Simulation summary

DFT (r2SCAN) predicts that rhombohedral intermetallic LaNiRhGa (R3m) has an unscreened free-electron (Drude) plasma energy of 3.93 eV, a lowest bare plasma energy over all polarisations of 3.01 eV, a lowest-energy plasmon of 12.23 eV, a solar absorptance of an opaque sample of 40 %, a T_vis of a 10 nm film of 23 % and a hyperbolic bandwidth of 0.00 eV. DFT (r2SCAN) predicts that orthorhombic AlIn4P4As (Imm2) has a volume of 25.1 Å³/atom. hybrid DFT (HSE06) gives hexagonal erbium silver germanide ErAgGe (P-62m) an undoped Seebeck coefficient at 300 K of -19 μV/K, an undoped Seebeck coefficient at 600 K of -18 μV/K and an undoped Seebeck coefficient at 900 K of -12 μV/K. DFT (r2SCAN) predicts that orthorhombic intermetallic Ag3Au (Pmmm) has a reflectance dip wavelength of 410 nm and a dip reflectance of 29 %. hybrid DFT (HSE06) predicts that rhombohedral potassium silver fluoride KAgF2 (R-3m) has a calculated direct band gap of 5.314 eV. DFT (r2SCAN) predicts that tetragonal tantalum cobalt germanide TaCo4Ge5 (P4/mmm) has a volume of 13.0 Å³/atom. r2SCAN+U predicts that Sr3NiRh2O9 (P-3m1) has a zz component of the Ni electric-field-gradient tensor in its principal axis system of -0.08 ×10²¹ V/m², an asymmetry parameter of the electric field gradient at Ni of 0.00, a Ni NQCC (absolute value) of 0.308 MHz, a highest ν_NQR(Ni) of 0.154 MHz, a zz component of the Rh electric-field-gradient tensor in its principal axis system of -1.13 ×10²¹ V/m² and an asymmetry parameter of the electric field gradient at Rh of 0.00. DFT (r2SCAN) predicts that rhombohedral yttrium scandium nitride YSc2N (R-3m) has a reflectivity at 450 nm of 36 %, a reflectivity at 550 nm of 40 %, a reflectivity at 633 nm of 50 % and a reflectivity at 650 nm of 51 %. DFT (r2SCAN) gives Pd3Ag6Sn2Bi (P3m1) a volumetric mass density of 10.51 g/cc, a ⟨dNN⟩ of 2.779 Å, a lattice parameter a of 4.649 Å, a c of 11.93 Å and an average distance from the Pd site to the atoms in its nearest-neighbour shell of 2.969 Å. r2SCAN+U gives triclinic FeSn2V3P6O24 (P1) a C11 of 98.4 GPa, a C12 of -6.1 GPa, a C13 of 37.6 GPa, a C22 of 98.3 GPa, a C23 of 38.5 GPa and a C33 of 127 GPa. r2SCAN+rVV10 predicts that amorphous Ga18As29S53 (remark: a learned potential made the glass) has a harmonic cV at 500 K of 0.469 J/g·K and a harmonic cV at 600 K of 0.474 J/g·K. DFT (r2SCAN) gives tetragonal barium cobalt phosphide BaCo8P4 (I4/m) a volume of 13.2 Å³/atom. r2SCAN with HSE06 band edges predicts that a chlorine-for-oxygen substitution in monoclinic TiSi2O6 (C2/c) (8f site at (0.14, 0.24, 0.22)) (remark: further charges may be stable) has a number of singly occupied orbitals in the +1 charge state of 0.00 and a number of singly occupied orbitals in the 0 charge state of 1. r2SCAN + spin-orbit coupling gives n-type carriers in pilsenite (Bi4Te3) (R-3m) (remark: The undoped crystal's own electrons and holes change the coefficient by 10 μV/K or more up to 10¹⁹ per cm³ at 300 K, up to 10²⁰ at 600 K and up to 10²⁰ at 900 K, and the second set's often at heavier doping and lower temperature too. Those values hang on the overlap, and on giving electrons and holes the same relaxation time. r2SCAN can close a real gap) a Seebeck coefficient at 300 K and a carrier concentration of 1e+18 cm⁻³ of -93 μV/K, a Seebeck coefficient at 300 K and a carrier concentration of 1e+20 cm⁻³ of -94 μV/K and a Seebeck coefficient at 300 K and a carrier concentration of 1e+21 cm⁻³ of -34 μV/K. DFT (r2SCAN) gives hexagonal intermetallic Co3InSn2 (P6/mmm) a Sn 5s orbital occupancy per atom of 1.4, an occupied Sn 5s band center relative to the Fermi level of -7.89 eV, a Sn 5p orbital occupancy per atom of 2.8 and an occupied Sn 5p band center relative to the Fermi level of -3.75 eV. DFT (r2SCAN) predicts that monoclinic CoAs2 (remark: may be too low, without LO-TO splitting) has a highest phonon frequency ω_max of 329 1/cm.